Computed values

We ran r²SCAN+D3(BJ) on Au10WMo [C2/m] and found that its unit cell volume (24 atoms) is 412.2 Å³ and its volume per atom is 17.18 Å³. When InTi4MgN2 [P-6m2] is calculated with PBEsol, the unit cell volume is 113.8 Å³ and the number of formula units Z is 1. We ran SCAN on Mg2Si [Fm-3m] and found that its unit cell volume (Z = 4) is 253.5 Å³. When Ba2Pd2Au [Immm] is calculated with r2SCAN, the unit cell volume (10 atoms) is 264.6 Å³ and the volume per atom is 26.46 Å³. When Rh3NbGe2 [P4/mmm] is calculated with MS-PBEl, the unit cell volume (Z = 1) is 86.74 Å³. When altaite (lead(II) telluride) is calculated with LDA, the unit cell volume is 258.7 Å³ and the number of formula units Z is 4. We ran rVV10 on Ti2MnSeS5 [Cm] and found that its unit cell volume (Z = 2) is 353.9 Å³. When Mo3Hf3GeAs2 [P-62m] is calculated with PBEsol, the unit cell volume (Z = 1) is 149.0 Å³. We ran PET-MAD-S 1.6 (machine-learned potential) on InYSc4N6 [C2/m] and found that its unit cell volume (Z = 2) is 291.1 Å³ and its volume per atom is 12.13 Å³. We ran MACE-MPA-0+D3(BJ) (machine-learned potential) on Al2Mg3SiO8 [Cm] and found that its unit cell volume is 281.8 Å³ and its number of atoms in the cell is 28. We ran r2SCAN on ScMg2S3 [C2/m] and found that its unit cell volume is 427.2 Å³ and its number of atoms in the cell is 24. We ran r²SCAN+U on NiNb2O6 [P-1] and found that its unit cell volume is 335.1 Å³ and its number of formula units Z is 3. We ran r2SCAN on VSiB [Pnma] and found that its unit cell volume is 119.8 Å³, its number of formula units Z is 4 and its volume per atom is 9.980 Å³. When CuRbSe [P6_3/mmc] is calculated with optB86b-vdW, the unit cell volume is 155.7 Å³ and the number of formula units Z is 2. We ran r2SCAN on In5FeSc [P4/mmm] and found that its unit cell volume (Z = 1) is 152.3 Å³. When PtSn4S8Se2 [Cm] is calculated with optB88-vdW, the unit cell volume (Z = 2) is 709.8 Å³ and the volume per atom is 23.66 Å³.